Computed values

r2SCAN with HSE06 band edges run on Ba5SrO6 in C2/m, O vacancy, site 8j at 0.24 0.34 0.74, in the growth that favours it most (remark: further charges may be stable) finished: formation energy with Fermi level at valence band top (charge +2) = -5.11 eV, formation energy with Fermi level at valence band top (charge +1) = -2.62 eV